DFT results

Crystal & Space group & System & Theory & Remark & Result \\
\hline
CrZrTaO6 & P42nm, #102 & - & r2SCAN+U and HSE06 & signs depend on the cell's orientation & piezoelectric matrix element d15 (strain-charge form) -3.1 pC/N; piezoelectric matrix element d31 (strain-charge form) -0.9 pC/N; piezoelectric matrix element d33 (strain-charge form) 0.1 pC/N \\
SrHg2O2Cl2 & P21/c, #14 & - & r2SCAN with spin–orbit coupling & - & r2SCAN gap with SOC 2.15 eV \\
Ag2Sn5Te7 & P-1, #2 & - & r2SCAN meta-GGA & - & density 6.83 g cm⁻³; DOS at E_F 0.486 per eV per atom \\
YCuAsO & P4/nmm, #129 & wavelength: 1064, thickness: 10 & r2SCAN meta-GGA & - & minimum plasma frequency over polarization directions 1.48 eV; E_p,mid/E_p,max of the three principal plasma energies 1; width of the transparency window above the lowest plasmon 0.42 eV; spectral reflectance at 1064 nm 63 %; localized surface plasmon resonance quality factor −ε_1/ε_2 at 1064 nm 1.90; CIE 1976 lightness (L*) 52 \\